Computed values

Q: What does r²SCAN give for rhombohedral CdAl4P4Se (R3m)?
A: The E_f is -0.72 eV per atom.

Q: What does r2SCAN+rVV10 give for monoclinic RbHgInI2 (C2/m)?
A: The energy above the convex hull is 67 meV per atom, the energy of cohesion is 2.25 eV per atom, the calculated density is 5.40 g/cm^3 and the SOC-corrected formation energy is -0.805 eV per atom.

Task: estimate the r2SCAN+U result for monoclinic Sr2InMoO6 (P2_1/c).
Answer: Pugh ratio (K/G) 2.22, vl 6.44 km/s, transverse wave speed cT 3.41 km/s, mean sound speed 3.81 km/s, TD 479 K and minimum lattice thermal conductivity 1.3 W m-1 K-1

Task: estimate the r2SCAN+DMFT at 600 K with a fixed double counting, paramagnetic, with an assumed rate for phonons result for tetragonal CoTe (P4/nmm) (double counting: fixed, bands: r2scan, kelvin: 600) (remark: with mostly assumed scattering).
Answer: electrical resistivity at 600 K from dynamical mean-field theory 73 μΩ cm

Task: estimate the GGA-PBEsol result for V2Ir3Cd (P4/mmm).
Answer: E_f -0.34 eV per atom

Q: What does HSE06 give for MnCo2Pb3 (Cmmm)?
A: The magnetic moment is 1.27 Bohr magnetons per atom.

Q: What does r2SCAN+rVV10 give for triclinic KCu2OsBr8 (P-1)?
A: The hole effective mass mh* at 4° to the [111] axis is 1.8 m0 and the hole effective mass at 10° from the b axis is 23 m0.

Q: What does r2SCAN+rVV10 give for FeTa3N6 (C2/m)?
A: The mean atomic volume is 12.2 A^3/atom.

Task: estimate the r²SCAN result for monoclinic Pd4Pt2Cu3 (C2/m).
Answer: Pd-4d N(EF) per eV per Pd atom 1.23, Pt-5d N(EF) per eV per Pt atom 1.61 and Cu-3d N(EF) per eV per Cu atom 0.53

Q: What does r²SCAN give for tetragonal Sn2GeO4 (P4_2/mbc)?
A: The calculated density is 6.03 g/cm^3, the decomposition energy (negative if stable) is 61 meV per atom and the energy of cohesion is 4.65 eV per atom.

Task: estimate the PET-OMAD-S+D3(BJ) (machine-learned potential) result for tetragonal GeC (P4_2/mnm).
Answer: lowest optical phonon frequency at Γ (imaginary shown as negative) 71.02 cm-1

Task: estimate the r²SCAN result for orthorhombic Cs2Pu2F7 (Cmmm).
Answer: on-site magnetic moment m_Pu 4.81 μ_B

Q: What does r²SCAN give for Sc7HfZr4 (P2/m)?
A: The magnetic moment is 0.00 Bohr magnetons per atom.

Q: What does r2SCAN+rVV10 give for Fm-3m NbN(100) on P2/c ScNbO4(010)?
A: The shortest interatomic distance across the interface is 2.15 Å and the interface dipole potential step ΔV is -0.221 eV.

Task: estimate the r²SCAN result for monoclinic Mg3Ni2In4 (C2/m).
Answer: Ni-3d N(EF) per eV per Ni atom 0.56, In-5s N(EF) per eV per In atom 0.083 and In-5p N(EF) per eV per In atom 0.39

Task: estimate the vdW-DF3-opt2 result for rhombohedral Pb2ScNbO6 (R-3).
Answer: mean atomic volume 13.4 A^3/atom

Task: estimate the r²SCAN result for monoclinic HgMnTe3O12 (P2).
Answer: E_f -1.06 eV per atom

Q: What does HISS give for La2Ni2Ga (Immm)?
A: The calculated bandgap energy is 0.00 eV.

Q: What does PET-OMat-S (machine-learned potential) give for substitutional gallium on the silicon site in tetragonal CaLa2Si2 (P4/mbm) (1 in 12)?
A: The substitution energy is 0.48 eV.

Task: estimate the r²SCAN result for orthorhombic Mg2Si (Pnma).
Answer: ⟨q_Bader⟩(Mg) 1.55 e and ⟨q_Bader⟩(Si) -3.10 e

Task: estimate the HSE06 with spin–orbit coupling result for holes in cubic CaIn2O4 (Fd-3m).
Answer: S at carrier concentration 1e+18 cm⁻³ and T = 600 K 864 uV/K, S at carrier concentration 1e+19 cm⁻³ and T = 600 K 666 uV/K, S at carrier concentration 1e+20 cm⁻³ and T = 600 K 468 uV/K and S at carrier concentration 1e+21 cm⁻³ and T = 600 K 269 uV/K

Task: estimate the r²SCAN result for HfCu2Zn (Fm-3m).
Answer: E_f -0.21 eV per atom

Q: What does HSE06 give for the aluminum-lutetium pair (Al_Hf–Lu_Hf) in monoclinic HfO2 (P2_1/c) (remark: the host may rearrange around Al_Hf–Lu_Hf(+1); a lower state of Al_Hf–Lu_Hf(+1) may be missing; the host may rearrange around Al_Hf(+1))?
A: The pairing energy (positive means attraction) for Fermi level at the host's own trapped hole's level is 1.58 eV.

Q: What does SevenNet-0 (machine-learned potential) give for monoclinic TiPtGeSi (Pm)?
A: The mean atomic volume is 16.4 A^3/atom.